Computed values

When α-germanium(II) telluride (space group R3m) is calculated with HSEsol, the cell volume V (hexagonal axes, Z = 3) is 159.2 Å³ and the volume per atom is 26.54 Å³.